Computed values

Crystal, Space group, Method, Result
Al3 As1 Ga1 Sb3, Pm, PET-MAD-S 1.6 (machine-learned potential), volume of the unit cell 221.3 Å³; number of atoms in the cell 8
Cd1 Cs2 O4 Pb1, P2/m, DFT-PBEsol, volume of the unit cell (8 atoms) 141.0 Å³; volume per atom 17.62 Å³
AuCuSn2, Pnnm, DFT-PBE, volume of the unit cell (Z = 2) 172.5 Å³; volume per atom 21.56 Å³
Cl6 Cs1 Sr1 Tl1, P312, DFT-PBEsol, volume of the unit cell 332.6 Å³; number of atoms in the cell 9
Ba2 O1 S1, P3m1, DFT-PBE, volume of the unit cell (4 atoms) 140.1 Å³
As6 Ga2 In5 P1, R3m, SevenNet-0 (machine-learned potential), "volume of the unit cell (hexagonal axes, 42 atoms) 1152 Å³"
downeyite (SeO2), -, "MACE-MPA-0 (a learned potential that was trained on PBE), at its own relaxed structure and not DFT's", volume of the unit cell 384.2 Å³; number of formula units Z 8
Ge1 Pb3 Sn4, Pmm2, HSE03, volume of the unit cell 288.8 Å³; number of atoms in the cell 8
As1 Cl1 Mg2, R3m, PET-MAD-S 1.6 (machine-learned potential), volume of the unit cell (hexagonal axes) 316.7 Å³; number of formula units Z 3
Hf1 N1 Nb2, P4/nmm, DFT-PBEsol, volume of the unit cell 117.9 Å³; number of formula units Z 2
Fe1 Na1 Se2, I-42d, r2SCAN+rVV10, volume of the unit cell 413.3 Å³; number of formula units Z 4; volume per atom 25.83 Å³
F15 Nb1 O1 Sn6, Cc, DFT-r2SCAN, volume of the unit cell 1627 Å³; number of formula units Z 4
Cd1 O6 P2, C2/c, r2SCAN+rVV10, volume of the unit cell 478.4 Å³; number of atoms in the cell 36
Al1 Te1 Zr1, P4/nmm, DFT-r2SCAN, volume of the unit cell (6 atoms) 134.8 Å³
Cl1 Ga1 O1, Pmmn, r2SCAN+rVV10, volume of the unit cell 95.16 Å³; number of formula units Z 2
Ag1 Ti1, P-3m1, DFT (LDA), volume of the unit cell (Z = 2) 64.57 Å³